## monoclinic Bi3Mg6As (space group No. 8)
DFT-LDA results
remark: doubtful: it includes the strain energy of another functional's geometry
energy of mixing from Mg3Bi2 and Mg3As2 in the P-3m1 structure: 25.55 meV/atom